DFT results

compound & space group & method & result \\
\hline
CoCuZnGa & P4mm & r2SCAN + SOC & orbital moment μ_L of Co for spins parallel to the a axis 0.060 μ_B; orbital moment μ_L of Co for b-axis magnetisation 0.052 μ_B \\
La2Co3Sn & R-3m & r2SCAN + SOC & lanthanum orbital moment m_orb for S ∥ c -0.004 μ_B; cobalt orbital moment m_orb for S ∥ c 0.088 μ_B; orbital moment μ_L of Co for spins parallel to the a axis 0.092 μ_B \\
Rb2Hg(HF2)F4 & C2/m & r2SCAN + SOC & orbital moment of Hg with magnetisation in the [0.42 −0.01 1] direction 0.063 μ_B; orbital moment of Hg with magnetisation in the [0.02 1 0.04] direction 0.064 μ_B \\
La3Fe4Si4 & I-43m & r2SCAN + SOC & orbital moment μ_L of La for spins parallel to the a axis -0.002 μ_B; orbital moment μ_L of Fe for spins parallel to the a axis 0.068 μ_B \\
Y3Fe6Co2Ni & R-3m & r2SCAN + SOC & cobalt orbital moment m_orb for S ∥ c 0.096 μ_B; nickel orbital moment m_orb for S ∥ c 0.051 μ_B; orbital moment μ_L of Co for spins parallel to the a axis 0.067 μ_B; orbital moment μ_L of Ni for spins parallel to the a axis 0.055 μ_B \\
CaSnVF6 & P-31c & r2SCAN + SOC & vanadium orbital moment m_orb for S ∥ c -0.028 μ_B; orbital magnetic moment of vanadium with spins along [1 −1 0] -0.028 μ_B \\
ZrNbMn & I4mm & r2SCAN + SOC & niobium orbital moment m_orb for S ∥ c -0.021 μ_B; orbital moment μ_L of Nb for spins parallel to the a axis -0.018 μ_B \\
Fe3Ni2Pd3 & Pmmm & r2SCAN + SOC & orbital moment μ_L of Ni for b-axis magnetisation 0.051 μ_B \\
Ta2Mn3Co & R-3m & r2SCAN + SOC & tantalum orbital moment m_orb for S ∥ c -0.026 μ_B; cobalt orbital moment m_orb for S ∥ c 0.115 μ_B; orbital moment μ_L of Co for spins parallel to the a axis 0.057 μ_B \\
AgMnIn4S8 & R3m & r2SCAN + SOC & silver orbital moment m_orb for S ∥ c 0.008 μ_B; orbital moment μ_L of Ag for spins parallel to the a axis 0.008 μ_B \\
ZrTi4Se8 & R-3m & r2SCAN + SOC & zirconium orbital moment m_orb for S ∥ c -0.002 μ_B; orbital moment μ_L of Zr for spins parallel to the a axis 0.001 μ_B \\
Ru2CrSb & Fm-3m & r2SCAN + SOC & orbital magnetic moment of ruthenium with spins along [1 1 −1] -0.011 μ_B \\
Ni2Pd4Zn & C2/m & r2SCAN + SOC & orbital moment μ_L of Ni for b-axis magnetisation 0.067 μ_B \\
Co2RuZnN & P4/mmm & r2SCAN + SOC & nitrogen orbital moment m_orb for S ∥ c 0.004 μ_B; orbital moment μ_L of Co for spins parallel to the a axis 0.045 μ_B; orbital moment μ_L of N for spins parallel to the a axis 0.000 μ_B \\
cubic SrMnO3 & - & r2SCAN + SOC & orbital moment μ_L of Mn for spins parallel to the a axis -0.018 μ_B \\
Hf4VN4 & I4/m & r2SCAN + SOC & vanadium orbital moment m_orb for S ∥ c -0.028 μ_B \\
BaCoAuP & P4/nmm & r2SCAN + SOC & orbital moment μ_L of Co for spins parallel to the a axis 0.011 μ_B \\
NbNiIrAl & I-4m2 & r2SCAN + SOC & orbital moment μ_L of Nb for spins parallel to the a axis -0.006 μ_B; orbital moment μ_L of Ni for spins parallel to the a axis 0.023 μ_B \\
CoRh4ZnGa2 & P4/mmm & r2SCAN + SOC & cobalt orbital moment m_orb for S ∥ c 0.087 μ_B; orbital moment μ_L of Co for spins parallel to the a axis 0.089 μ_B \\
TaV2Al & P4/mmm & r2SCAN + SOC & vanadium orbital moment m_orb for S ∥ c -0.060 μ_B; orbital moment μ_L of V for spins parallel to the a axis -0.063 μ_B \\
ScMnCu4Zn2 & P4/mmm & r2SCAN + SOC & copper orbital moment m_orb for S ∥ c 0.002 μ_B; orbital moment μ_L of Cu for spins parallel to the a axis 0.002 μ_B \\
Ni14RhCu & Amm2 & r2SCAN + SOC & orbital moment μ_L of Cu for b-axis magnetisation 0.003 μ_B; copper orbital moment m_orb for S ∥ c 0.003 μ_B \\
V2FePt3 & Cmmm & r2SCAN + SOC & orbital moment μ_L of V for b-axis magnetisation 0.020 μ_B; orbital moment μ_L of V for spins parallel to the a axis 0.027 μ_B \\